DFT results

compound & symmetry & system & method & substitutional energy [eV] \\
\hline
V & Im-3m & Ti substituting for V, 1 in 32 & DFT-HSE06 & 0.34 \\